In4BAs3Sb2 [Cm] / r2SCAN meta-GGA / mean distance from the In site to its 4 nearest neighbours 2.694 Å